{"compound": "Ag₃NbO₄", "space_group": "Pmn2₁", "method": "r2SCAN shifted to the HSE06 gap", "calculated onset above band gap [eV]": 0.86, "onset of direct absorption at 10 per μm [eV]": 3.92, "direct absorption at 589 nm [per μm]": 0.00, "efficiency of an ideal solar cell 0.5 μm thick by direct absorption [%]": 3.1}
{"compound": "C₁₂H₈CoN₂O₆", "space_group": "C2/c", "method": "r2SCAN+rVV10 shifted to the HSE06 gap", "calculated onset above band gap [eV]": 0.02, "onset of direct absorption at 10 per μm [eV]": 2.65, "direct absorption at 589 nm [per μm]": 0.00, "efficiency of an ideal solar cell 0.5 μm thick by direct absorption [%]": 10.7}
{"compound": "K₂Bi₂SeS₃", "space_group": "P1", "method": "r2SCAN shifted to the HSE06 gap + spin-orbit coupling", "calculated onset above band gap [eV]": 0.16, "onset of direct absorption at 10 per μm [eV]": 2.18, "direct absorption at 589 nm [per μm]": 7.8, "efficiency of an ideal solar cell 0.5 μm thick by direct absorption [%]": 26.3}
{"compound": "Na₃Ba₃BiAs₂", "space_group": "P6̄2m", "method": "r2SCAN+rVV10 shifted to the HSE06 gap", "calculated onset above band gap [eV]": 0.17, "onset of direct absorption at 10 per μm [eV]": 2.08, "direct absorption at 589 nm [per μm]": 10, "efficiency of an ideal solar cell 0.5 μm thick by direct absorption [%]": 28.1}
{"compound": "Cs₂TlP", "space_group": "Imm2", "method": "r2SCAN+rVV10 shifted to the HSE06 gap", "calculated onset above band gap [eV]": 0.21, "onset of direct absorption at 10 per μm [eV]": 1.61, "direct absorption at 589 nm [per μm]": 13, "efficiency of an ideal solar cell 0.5 μm thick by direct absorption [%]": 23.9}
{"compound": "CuGa2Se3I", "space_group": "Cm", "method": "r2SCAN+rVV10 shifted to the HSE06 gap", "calculated onset above band gap [eV]": 0.34, "onset of direct absorption at 10 per μm [eV]": 2.91, "direct absorption at 589 nm [per μm]": 2.5, "efficiency of an ideal solar cell 0.5 μm thick by direct absorption [%]": 23.6}
{"compound": "BeZnGe2As4", "space_group": "I-4", "method": "r2SCAN shifted to the HSE06 gap", "calculated onset above band gap [eV]": 0.36, "onset of direct absorption at 10 per μm [eV]": 2.27, "direct absorption at 589 nm [per μm]": 5.0, "efficiency of an ideal solar cell 0.5 μm thick by direct absorption [%]": 21.3}
{"compound": "Cu₄SiP₈", "space_group": "I4₁/a", "method": "r2SCAN shifted to the HSE06 gap", "calculated onset above band gap [eV]": 0.20, "onset of direct absorption at 10 per μm [eV]": 2.42, "direct absorption at 589 nm [per μm]": 0.66, "efficiency of an ideal solar cell 0.5 μm thick by direct absorption [%]": 17.9}
{"compound": "Ni₃Mn₂Nb(PO₄)₆", "space_group": "P1", "method": "r2SCAN+U shifted to the HSE06 gap", "calculated onset above band gap [eV]": 0.09, "onset of direct absorption at 10 per μm [eV]": 0.83, "direct absorption at 589 nm [per μm]": 13, "efficiency of an ideal solar cell 0.5 μm thick by direct absorption [%]": 21.4}
{"compound": "Te₂Se", "space_group": "P6₃mc", "method": "r2SCAN+rVV10 shifted to the HSE06 gap", "calculated onset above band gap [eV]": 0.07, "onset of direct absorption at 10 per μm [eV]": 1.20, "direct absorption at 589 nm [per μm]": 67, "efficiency of an ideal solar cell 0.5 μm thick by direct absorption [%]": 24.7}
{"compound": "RaDyAgTe₃", "space_group": "Cmcm", "method": "r2SCAN+rVV10 shifted to the HSE06 gap", "remark": "4f levels left out", "calculated onset above band gap [eV]": 0.45, "onset of direct absorption at 10 per μm [eV]": 2.97, "direct absorption at 589 nm [per μm]": 1.3, "efficiency of an ideal solar cell 0.5 μm thick by direct absorption [%]": 16.3}
{"compound": "Li₂AgVSe₄", "space_group": "I4̄", "method": "r2SCAN shifted to the HSE06 gap", "calculated onset above band gap [eV]": 0.49, "onset of direct absorption at 10 per μm [eV]": 2.02, "direct absorption at 589 nm [per μm]": 21, "efficiency of an ideal solar cell 0.5 μm thick by direct absorption [%]": 17.5}
{"compound": "Ca₃Sb₂ (tricalcium diantimonide)", "space_group": "Pnma", "method": "r2SCAN+rVV10 shifted to the HSE06 gap", "calculated onset above band gap [eV]": 0.50, "onset of direct absorption at 10 per μm [eV]": 1.96, "direct absorption at 589 nm [per μm]": 19, "efficiency of an ideal solar cell 0.5 μm thick by direct absorption [%]": 19.1}
{"compound": "Tl4YNp3S8", "space_group": "R-3m", "method": "r2SCAN+rVV10 shifted to the HSE06 gap", "calculated onset above band gap [eV]": 0.00, "onset of direct absorption at 10 per μm [eV]": 2.06, "direct absorption at 589 nm [per μm]": 15, "efficiency of an ideal solar cell 0.5 μm thick by direct absorption [%]": 29.2}
{"compound": "PbCdZnO4", "space_group": "Imma", "method": "r2SCAN shifted to the HSE06 gap", "calculated onset above band gap [eV]": 0.81, "onset of direct absorption at 10 per μm [eV]": 2.66, "direct absorption at 589 nm [per μm]": 2.2, "efficiency of an ideal solar cell 0.5 μm thick by direct absorption [%]": 18.1}
{"compound": "wurtzite CdS", "space_group": "P63mc", "method": "r2SCAN+rVV10 shifted to the HSE06 gap", "calculated onset above band gap [eV]": 0.03, "onset of direct absorption at 10 per μm [eV]": 3.54, "direct absorption at 589 nm [per μm]": 0.00, "efficiency of an ideal solar cell 0.5 μm thick by direct absorption [%]": 17.0}